DFT results

compound & space group & functional & remark & result \\
\hline
trigonal K$_{2}$Ba$_{2}$Te$_{2}$O$_{9}$ & #164 & HSE06 & - & unit cell volume (15 atoms) 226.2 Å³; volume per atom 15.08 Å³ \\
RbPbI3 & Pnma & PBEsol & - & unit cell volume (Z = 4) 836.7 Å³ \\
triclinic Sr$_{2}$Fe$_{7}$F$_{18}$ & #2 & PBE+U & - & unit cell volume (27 atoms) 372.1 Å³ \\
monoclinic Al$_{2}$B$_{4}$N$_{5}$Sb & #8 & rev-vdW-DF2 & doubtful: the cells may differ in a second way, such as a distortion that only some of them made, so their differences needn't come from the stated change & unit cell volume 238.8 Å³; number of formula units Z 2 \\
orthorhombic Tb$_{2}$Mg$_{3}$Co$_{2}$ & #65 & r²SCAN & - & unit cell volume 310.5 Å³; number of atoms in the cell 14 \\
triclinic Ag$_{2}$HgGeTeSSe$_{2}$ & #1 & MACE-MPA-0 (machine-learned potential) & - & unit cell volume 226.0 Å³; number of atoms in the cell 8 \\
triclinic SrSbVO$_{5}$ & #2 & r²SCAN & - & unit cell volume 251.9 Å³; number of atoms in the cell 16 \\
monoclinic WMoO$_{6}$ & #14 & r²SCAN & - & unit cell volume 426.9 Å³; number of formula units Z 4 \\